Simulation summary

formula & space group & system & theory & remark & result \\
\hline
Ni$_2$InGe & No. 11 & - & r2SCAN meta-GGA & - & volume 15 Å³/atom \\
CdHg$_2$S$_2$Se & No. 5 & - & r2SCAN meta-GGA & - & static dielectric constant 14 \\
MgGeAs$_2$O$_8$ & No. 12 & fixed MgGeP$_2$O$_8$ cell & DFT (PBEsol) & without LO-TO splitting & highest zone-center phonon 952 cm-1 \\
Fe$_6$Ga$_2$B & No. 189 & pair: Fe Ga & PET-OMATPES scaled to r2SCAN, in a cluster expansion on structures that the potential relaxed and DFT didn't & or higher & disordering temperature by a learned potential's cluster expansion, scaled to DFT 4000 K; temperature of full disorder by a learned potential's cluster expansion, scaled to DFT 4000 K \\
molybdenum diphosphide & No. 12 & - & SevenNet-l3i5 (machine-learned potential) & - & lowest optical phonon at the zone centre (negative if imaginary) 103.0 cm⁻¹ \\
Sc10C4O7 & P-1 & - & r2SCAN meta-GGA & - & density 3.96 g/cm³; energy above competing phases 38 meV/atom; cohesive energy 6.83 eV/atom \\
Zr2TiN2 & C2/m & - & r2SCAN meta-GGA & - & field gradient Vzz (Ti) -6.49 ×10²¹ V/m²; field gradient's asymmetry (Ti) 0.37; quadrupole coupling size (Ti) 38.8 MHz; highest NQR line (Ti) 8.19 MHz \\
Au3NbS3Se & R3m & - & PET-OMat-S (machine-learned potential) & - & elastic constant C44 19.41 GPa; Poisson's ratio (Hill average) 0.299; longitudinal speed of sound in a polycrystal 2.916 km/s; transverse speed of sound in a polycrystal 1.562 km/s; elastic Debye temperature 172.2 K \\
SrMg$_2$Pd & No. 63 & - & r2SCAN meta-GGA & - & shear modulus 18 GPa; Young's modulus 46 GPa \\
BaB$_2$PbO$_6$ & No. 148 & - & WC & doubtful: it includes the strain energy of another functional's geometry & formation energy -2.2 eV/atom \\
CsFe$_2$Br$_8$ & No. 12 & - & r2SCAN+U+rVV10 & - & states at the Fermi level 0.12 per eV per atom \\
melt-quenched amorphous Sb$_{37}$Te$_{63}$ (at.%) & - & - & r2SCAN+rVV10 & a learned potential made the glass; its conductivities tend to be high & Cahill-Pohl minimum thermal conductivity at 300 K 0.24 W/(m K); Cahill-Pohl minimum thermal conductivity at high temperature 0.24 W/(m K); longitudinal speed of sound 2.25 km/s; transverse speed of sound 1.19 km/s \\